Computed values

CoPS (cobalt phosphosulphide) (#61), T/K = 300
functional: r2SCAN meta-GGA
a-axis lattice thermal conductivity of a single 100 nm grain: 22 W/m·K
b-axis lattice thermal conductivity of a single 100 nm grain: 23 W/m·K
intragrain lattice thermal conductivity along c for a grain size of 100 nm: 18 W/m·K

InFeF$_{6}$ (#148), T/K = 600
functional: r2SCAN+U
a-axis lattice thermal conductivity of a single 100 nm grain: 2.1 W/m·K
b-axis lattice thermal conductivity of a single 100 nm grain: 2.1 W/m·K
intragrain lattice thermal conductivity along c for a grain size of 100 nm: 2.7 W/m·K

PbRb$_{2}$O$_{3}$ (#36), T/K = 300
functional: r2SCAN meta-GGA
a-axis lattice thermal conductivity of a single 100 nm grain: 0.76 W/m·K
b-axis lattice thermal conductivity of a single 100 nm grain: 0.76 W/m·K
intragrain lattice thermal conductivity along c for a grain size of 100 nm: 1.5 W/m·K

Ruddlesden-Popper Zn$_{2}$K$_{3}$F$_{7}$, T/K = 300
functional: r2SCAN meta-GGA
a-axis lattice thermal conductivity of a single 100 nm grain: 2.1 W/m·K
b-axis lattice thermal conductivity of a single 100 nm grain: 2.1 W/m·K
intragrain lattice thermal conductivity along c for a grain size of 100 nm: 1.1 W/m·K

ordered CuAlSe$_{0.5}$S$_{1.5}$ (#5), T/K = 300
functional: r2SCAN meta-GGA
a-axis lattice thermal conductivity of a single 100 nm grain: 2.5 W/m·K
b-axis lattice thermal conductivity of a single 100 nm grain: 2.3 W/m·K
intragrain lattice thermal conductivity along c for a grain size of 100 nm: 2.3 W/m·K